At the r2SCAN level, SrLaSi3 (Cmcm, orthorhombic) shows a cell volume per atom of 24.0 Å^3/atom.
At the PBEsol level, NaMgGe (P4/nmm, tetragonal) shows a cell volume per atom of 23.3 Å^3/atom.
According to r2SCAN, BaPd(BO3)2 (R-3) has a cell volume per atom of 12.4 Å^3/atom.
At the r²SCAN+D4 level, Li2HgO2 (I4/mmm, tetragonal) shows a cell volume per atom of 11.4 Å^3/atom.